First-principles data

trigonal RuRh [P3m1] (lattice fixed to that of RhCu) was studied in PBEsol, where its phonon-limited resistivity at 300 K equals 6.9 μΩ cm.